{"formula": "cubic P₂SeSr₄", "sg": "Fd-3m", "xc": "r2SCAN+rVV10", "distance to the convex hull [meV per atom]": 95, "cohesive energy per atom [eV/atom]": 4.01, "D_calc [g cm⁻³]": 3.17}
{"formula": "monoclinic AgGe₂S₆Y", "sg": "C2/c", "xc": "r2SCAN meta-GGA", "distance to the convex hull [meV per atom]": 56, "cohesive energy per atom [eV/atom]": 4.06, "D_calc [g cm⁻³]": 3.84}
{"formula": "BiMgRuO6", "sg": "P-31c", "xc": "r2SCAN meta-GGA", "distance to the convex hull [meV per atom]": 80, "cohesive energy per atom [eV/atom]": 4.42, "D_calc [g cm⁻³]": 6.68, "SOC-corrected formation energy [eV/atom]": -1.335}
{"formula": "triclinic Br₅CPr₃", "sg": "P-1", "xc": "r2SCAN+rVV10", "remark": "4f levels left out", "distance to the convex hull [meV per atom]": 0.0, "D_calc [g cm⁻³]": 4.99}
{"formula": "triclinic Ga₂O₉P₂Rb₂", "sg": "P-1", "xc": "r2SCAN meta-GGA", "distance to the convex hull [meV per atom]": 10, "cohesive energy per atom [eV/atom]": 4.98, "D_calc [g cm⁻³]": 3.65}
{"formula": "tetragonal Ba₄Sb₄Ti", "sg": "P4₂/nmc", "xc": "r2SCAN+rVV10", "distance to the convex hull [meV per atom]": 17, "cohesive energy per atom [eV/atom]": 3.93, "D_calc [g cm⁻³]": 4.98, "SOC-corrected formation energy [eV/atom]": -1.156}
{"formula": "AgCdRhF6", "sg": "P42nm", "xc": "r2SCAN meta-GGA", "distance to the convex hull [meV per atom]": 34, "cohesive energy per atom [eV/atom]": 3.50, "D_calc [g cm⁻³]": 5.52}
{"formula": "orthorhombic Br₅Ga₂LiSn", "sg": "Cmc2₁", "xc": "r2SCAN+rVV10", "distance to the convex hull [meV per atom]": 100, "cohesive energy per atom [eV/atom]": 2.92, "D_calc [g cm⁻³]": 4.32, "SOC-corrected formation energy [eV/atom]": -0.856}
{"formula": "monoclinic Ba₆Ca₂O₁₈Ru₃Ta", "sg": "Cm", "xc": "r2SCAN meta-GGA", "distance to the convex hull [meV per atom]": 10, "cohesive energy per atom [eV/atom]": 5.75, "D_calc [g cm⁻³]": 6.21, "SOC-corrected formation energy [eV/atom]": -2.609}
{"formula": "Tl2PdAs2Se6", "sg": "P-3", "xc": "r2SCAN+rVV10", "distance to the convex hull [meV per atom]": 19, "cohesive energy per atom [eV/atom]": 3.14, "D_calc [g cm⁻³]": 6.60, "SOC-corrected formation energy [eV/atom]": -0.251}
{"formula": "monoclinic AgCsF₆Na", "sg": "C2", "xc": "r2SCAN meta-GGA", "distance to the convex hull [meV per atom]": 31, "cohesive energy per atom [eV/atom]": 3.06, "D_calc [g cm⁻³]": 3.45}
{"formula": "Ti2Fe2Ir2GaAl", "sg": "P-4m2", "xc": "r2SCAN meta-GGA", "distance to the convex hull [meV per atom]": 23, "cohesive energy per atom [eV/atom]": 5.62, "D_calc [g cm⁻³]": 10.85, "SOC-corrected formation energy [eV/atom]": -0.689}
{"formula": "trigonal Cl₆NpTlV", "sg": "P-31c", "xc": "r2SCAN+U", "distance to the convex hull [meV per atom]": 58, "D_calc [g cm⁻³]": 4.13}
{"formula": "Cs3Tl(SO4)2", "sg": "P-3m1", "xc": "r2SCAN meta-GGA", "distance to the convex hull [meV per atom]": 20, "cohesive energy per atom [eV/atom]": 4.20, "D_calc [g cm⁻³]": 4.72, "SOC-corrected formation energy [eV/atom]": -1.843}
{"formula": "CH3O7PrS", "sg": "P43", "xc": "r2SCAN+rVV10", "remark": "4f levels left out", "distance to the convex hull [meV per atom]": 25, "D_calc [g cm⁻³]": 3.59}
{"formula": "tetragonal Cl₂F₅Mn₂Rb₃", "sg": "I4/mmm", "xc": "r2SCAN+U", "distance to the convex hull [meV per atom]": 16, "D_calc [g cm⁻³]": 3.82}